Calculated properties

* In<sub>4</sub>AlPSb<sub>4</sub> (Imm2, No. 44): r²SCAN unit-cell volume 635.5 Å³, number of formula units Z 2, volume per atom 31.77 Å³
* MnPdNi2 (C2/m): r²SCAN unit cell volume (Z = 2) 99.77 Å³
* Ta<sub>3</sub>WN<sub>4</sub> (P-6m2, No. 187): GGA-PBEsol conventional cell volume 83.76 Å³, number of formula units Z 1
* Y2SBr2 (R-3m): r2SCAN+rVV10 cell volume (hexagonal axes) 390.2 Å³, number of formula units Z 3, volume per atom 26.01 Å³
* UCd (P4/mmm, No. 123): PET-OMat-S (machine-learned potential) unit cell volume 44.19 Å³, number of atoms in the cell 2, volume per atom 22.10 Å³
* AlTiGeF9 (F23): r²SCAN unit cell volume 3020 Å³, number of formula units Z 16
* MnNiZn6 (I4/mmm): GGA-PBEsol volume of the unit cell 204.7 Å³, number of formula units Z 2
* BiIn<sub>7</sub>Sb<sub>2</sub>Te<sub>6</sub> (P1, No. 1): HSE06 cell volume (16 atoms) 584.3 Å³
* HfSn (P2<sub>1</sub>3, No. 198): r2SCAN+rVV10 unit-cell volume 177.5 Å³, number of atoms in the cell 8, volume per atom 22.19 Å³
* CsLiHgSe<sub>2</sub> (I-4m2, No. 119): LDA cell volume (10 atoms) 259.8 Å³
* Mg<sub>2</sub>Hg<sub>2</sub>ZnSe<sub>5</sub> (R3m, No. 160): BLYP+D3 conventional cell volume (hexagonal axes, 30 atoms) 790.6 Å³
* Mn<sub>3</sub>Cr<sub>5</sub>Fe<sub>3</sub>Si<sub>5</sub> (R3m, No. 160): r²SCAN (remark: doubtful) volume of the unit cell (hexagonal axes) 580.2 Å³, number of formula units Z 3